DFT results

Sn on In's site in SrIn2S4 (Fddd) (site 32h at 0.12 0.25 0.49) was studied in DD-RSH-CAM (remark: further charges may be stable), where its (+/-) CTL above the VBM equals 2.96 eV and its (+/-) CTL below the CBM equals 0.86 eV.
Within r2SCAN+SOC, p-type transport in CsSmS2 (P63/mmc) is found to have a maximum PF/τ at 300 K of 7.6 ×10¹⁰ W/(m K² s), a maximum PF/τ at 600 K of 21 ×10¹⁰ W/(m K² s) and a maximum PF/τ at 900 K of 37 ×10¹⁰ W/(m K² s).
Ca2LaInO (P4/mmm) was studied in DFT-r2SCAN, where its imaginary dielectric function ε2 (interband only) at 0.5 eV equals 22, its imaginary dielectric function ε2 (interband only) at 0.75 eV equals 17, its imaginary dielectric function ε2 (interband only) at 1 eV equals 15, its imaginary dielectric function ε2 (interband only) at 1.25 eV equals 14, its imaginary dielectric function ε2 (interband only) at 1.5 eV equals 17 and its imaginary dielectric function ε2 (interband only) at 2 eV equals 15.
Y8GaAs3Se4 (R-3m) was studied in DFT-r2SCAN, where its ⟨q_Bader⟩(Y) equals 1.76 e, its ⟨q_Bader⟩(Ga) equals -2.15 e, its ⟨q_Bader⟩(As) equals -1.94 e and its ⟨q_Bader⟩(Se) equals -1.52 e.
Within DFT-r2SCAN, Rb3Al2(PO4)3 (Cmc21) is found to have a rubidium phonon band centre of 77 cm-1, an aluminum phonon band centre of 490 cm-1, a phosphorus phonon band centre of 645 cm-1 and an oxygen phonon band centre of 506 cm-1.
Within DFT-r2SCAN, Ba4AlGe3 (Pmm2) is found to have an incompressibility of 30 GPa.
BaGeO3 (P63cm) was studied in DFT-HSE06, where its calculated lowest direct bandgap equals 5.65 eV, its calculated density equals 5.98 g/cm3 and its decomposition energy (negative if stable) equals 140 meV atom⁻¹. Measurements on BaGeO3 (hexagonal) find a density of 4.73 g/cm³.
Within HSE06+SOC, alpha-GeSe (Pnma) is found to have a thermopower S (undoped, a direction, 900 K) of -560 μV/K, an intrinsic Sbb(900 K) of -142 μV/K and a thermoelectric power of the undoped crystal parallel to the c axis at 900 K of -328 μV/K.